Simulation summary

* Pt₅Cd₃ (P4/mmm): BEEF-vdW unit cell volume 139.4 Å³, number of atoms in the cell 8
* FeNbF6 (Fm-3m): DFT-PBEsol unit cell volume (32 atoms) 510.3 Å³, volume per atom 15.95 Å³
* UAsTe (P4/nmm): DFT-r2SCAN unit cell volume 157.5 Å³, number of atoms in the cell 6, volume per atom 26.25 Å³
* In2GaAlO4 (P-3m1): SevenNet-l3i5 (machine-learned potential) unit cell volume 102.2 Å³, number of atoms in the cell 8
* RbLiCdS₂ (C2/m): DFT-HSE06 unit cell volume (Z = 4) 522.9 Å³, volume per atom 26.14 Å³
* AsCl3 (R-3): DFT (LDA) unit cell volume (hexagonal axes) 578.4 Å³, number of atoms in the cell 24
* PtMnSe₄ (P2/m): DFT (LDA) (remark: not the ground state; doubtful: it relaxed to a cell whose proportions differ from the given one's by over 8%) unit cell volume 113.2 Å³, number of formula units Z 1, volume per atom 18.88 Å³
* Pd₄NiAuIn₆ (I4/mmm): DFT-HSE06 unit cell volume 420.7 Å³, number of atoms in the cell 24
* Fe₄Sb₂O(CO₂)₂F₂₀ (P1): r²SCAN+U+rVV10 unit cell volume (Z = 1) 449.5 Å³
* LaPd6Cu6 (Immm): DFT-r2SCAN unit cell volume (Z = 2) 379.3 Å³
* rock-salt ScSe (Fm-3m): PET-OMAD-S (machine-learned potential) unit cell volume (Z = 4) 157.1 Å³
* Fe2SiO4 (Pnma): B3LYP unit cell volume 316.1 Å³, number of atoms in the cell 28
* Ti₄PdCu (I422): DFT-PBEsol unit cell volume 187.4 Å³, number of formula units Z 2, volume per atom 15.62 Å³
* La₈Ir₂Pt₃ (C2/m): DFT-r2SCAN unit cell volume 850.5 Å³, number of formula units Z 2, volume per atom 32.71 Å³
* W₃VN₄ (Pm): r²SCAN+SOC unit cell volume 91.81 Å³, number of formula units Z 1, volume per atom 11.48 Å³
* Ca₂Rh₃Li (R-3m): DFT-PBEsol unit cell volume (hexagonal axes) 312.0 Å³, number of formula units Z 3
* NbN (niobium mononitride) (P-62m): DFT-PBE unit cell volume 68.83 Å³, number of formula units Z 3, volume per atom 11.47 Å³
* GaVO₄ (gallium vanadate) (Cmcm): DFT-r2SCAN unit cell volume (Z = 4) 276.6 Å³
* PdNiSn₄ (P4/mmm): PET-OMat-S (machine-learned potential) unit cell volume 133.4 Å³, number of atoms in the cell 6
* K2NiF4-type Ba₂RuO₄: r²SCAN+rVV10 unit cell volume (14 atoms) 211.5 Å³
* CdHgS2 (R3m): DFT (LDA) unit cell volume (hexagonal axes, 24 atoms) 586.7 Å³
* Ba6SiGeO10 (I-42m): rigid-ion Morse (force field) unit cell volume (36 atoms) 623.7 Å³, volume per atom 17.32 Å³
* gadolinium titanate pyrochlore: DFT-r2SCAN unit cell volume 1054 Å³, number of formula units Z 8, volume per atom 11.98 Å³
* Mn₂Pb (P-62m): DFT-PBEsol unit cell volume 154.2 Å³, number of atoms in the cell 9